DFT results

Br1 Cs1 O1 Rb2 (P4/mmm) by r²SCAN+rVV10 => volume of the unit cell (Z = 1) 168.9 Å³, volume per atom 33.78 Å³